According to r²SCAN's bands and phonons, by Fröhlich's formula, tetragonal AcTaO$_{4}$ [#88] has a Fröhlich polaron coupling constant for the carrier type with stronger coupling, using phonons from r2SCAN of 5.2.